DFT results

Crystal; Symmetry; System; Method; Remark; Result; experiment
TiSe7; P2_1/m; (101) face; r2SCAN+D4; -; surface energy 0.1 J/m²; -
wurtzite-stannite copper cadmium germanium sulfide; -; -; r2SCANh; -; calculated band gap 1.6 eV; band gap = 2.05 eV (orthorhombic)
HfNiRhZn; I-4m2; -; DFT-r2SCAN; -; "width of hyperbolic range 0.00 eV; mean interband ε2 from 800 to 2500 nm 27"; -
Al4Ir2Fe; P4/mmm; -; DFT-r2SCAN; -; "lattice constant a 5.836 Å; lattice constant c 5.848 Å; density 9.141 g/cm³; mean distance to the nearest neighbour 2.503 Å; mean distance from Fe to its 8 nearest neighbours 2.483 Å"; -
NbRhGe; F-43m; C on Ge's site, in the growth that favours it most; r2SCAN with HSE06 band edges; further charges may be stable; formation energy with Fermi level at valence band top (charge 0) 4.51 eV; -
AgRb2Br3Cl; Amm2; -; r2SCAN+rVV10; -; calculated band gap 0.5 eV; -
ZnPdTi4; P4/mmm; -; DFT-r2SCAN; -; "mean Bader basin volume (Ti) 13.2 Å³; mean Bader basin volume (Pd) 21.6 Å³; mean Bader basin volume (Zn) 19.2 Å³"; -
NbBiCa2O6; Cmc2_1; -; DFT-r2SCAN; -; "largest Pockels coefficient 2.14 pm/V; largest n3r 14.9 pm/V; largest n3r over the permittivity along the field 0.94 pm/V"; -